Computed values

When the (110) surface of ZrNbSi (Pnma) is calculated with r²SCAN, the surface energy is 2.35 J/m².
We ran r²SCAN on a (001)-oriented GaSiAs surface (P2_12_12_1) and found that its surface energy is 0.81 J/m².
We ran PBEsol on a (110)-oriented Ta5AlSb2 surface (I4/mcm) and found that its surface energy is 1.87 J/m².
When a (130)-oriented Ba2Cu3Sn5 surface (Ibam) is calculated with r²SCAN, the surface energy is 0.62 J/m².
When a (10-14)-oriented Sc2SbTe surface (R-3m) is calculated with r²SCAN+rVV10, the surface energy is 0.65 J/m².
When a (10-10)-oriented MgCu5 surface (R32) (7.8 Å thin film) is calculated with HSE06 (remark: doubtful: it includes the strain energy of another functional's geometry), the surface energy is 1.33 J/m².
We ran r²SCAN+rVV10 on the (11-20) surface of Sc6O (R-3) and found that its surface energy is 1.46 J/m².
We ran PBEsol on the (100) surface of Hf2WSi2 (P4/mbm) (9.9 Å film) and found that its surface energy is 2.81 J/m².
We ran r²SCAN+rVV10 on a (210)-oriented LiAuTe surface (F-43m) and found that its surface energy is 0.53 J/m².
When a (101)-oriented Cs3Cd2VS6 surface (C2/c) is calculated with r²SCAN+rVV10, the surface energy is 0.28 J/m².
When a (11-1)-oriented AlICl2 surface (C2/m) is calculated with r²SCAN+rVV10, the surface energy is 0.09 J/m².
When a (100)-oriented fluorite-type NpH2 surface (a half-occupied layer of H termination above Np) is calculated with r²SCAN, the surface energy is 1.70 J/m².
When a (001)-oriented Ti5VC3 surface (C2/m) is calculated with r²SCAN, the surface energy is 2.01 J/m².
When a (10-1)-oriented Cs4InSn2Bi surface (C2/c) is calculated with r²SCAN, the surface energy is 0.20 J/m².
We ran r²SCAN on a (310)-oriented cubic perovskite BaNbO3 surface and found that its surface energy is 1.46 J/m².
When the (103) surface of MgCd2ZnTe4 (I-42m) is calculated with r²SCAN, the surface energy is 0.45 J/m².
We ran r²SCAN on a (013)-oriented NbMnAs surface (Pnma) and found that its surface energy is 1.52 J/m².
We ran r²SCAN on a (10-1)-oriented Ba2ZnO3 surface (C2/c) and found that its surface energy is 0.62 J/m².
We ran LDA on a (11-20)-oriented FeCo2Ni2 surface (R3m) (6.1 Å thin film) (remark: doubtful: it includes the strain energy of another functional's geometry) and found that its surface energy is 3.30 J/m².
When the (0001) surface of LiMg6 (P63/m) is calculated with r²SCAN, the surface energy is 0.65 J/m².
When a (110)-oriented chalcopyrite CdSnAs2 surface (I-42d) (CdSnAs2 termination above CdSnAs2) is calculated with r²SCAN+rVV10, the surface energy is 0.68 J/m².
When a (110)-oriented Ru3B surface (Cmcm) (5.3 Å thin film) is calculated with r²SCAN, the surface energy is 3.49 J/m².
We ran mBEEF on a (010)-oriented Tl2ZrSe3 surface (P2_1/m) (8.0 Å thin film) (remark: doubtful: it includes the strain energy of another functional's geometry) and found that its surface energy is 0.20 J/m².
We ran HSE06 on a (010)-oriented In2AlP3 surface (Cmc2_1) (10.5 Å thin film) and found that its surface energy is 0.62 J/m².
When a (110)-oriented W5Ge3 surface (I4/mcm) (a half-occupied layer of Ge termination above W2Ge) is calculated with r²SCAN, the surface energy is 1.49 J/m².
When a (111)-oriented Sm4IrTl surface (F-43m) is calculated with r²SCAN, the surface energy is 0.99 J/m².
We ran r²SCAN on the (101) surface of In2SiTe (I-42d) (remark: may be polar) and found that its surface energy is 0.63 J/m².
We ran r²SCAN+rVV10 on a (11-20)-oriented CdBrCl surface (R3m) and found that its surface energy is 0.37 J/m².
When a (102)-oriented SrMgAsF surface (P4/nmm) (MgF termination above As) is calculated with r²SCAN, the surface energy is 0.59 J/m².
When a (132)-oriented Sm2Ge2O7 surface (C2/m) is calculated with r²SCAN, the surface energy is 1.08 J/m².
We ran r²SCAN on a (201) slab of Bi2O2(BO3) (Cmc2_1) and found that its surface energy is 0.50 J/m².
When the (011) surface of Cu2ZnSiS4 (Pc) is calculated with r²SCAN, the surface energy is 0.40 J/m².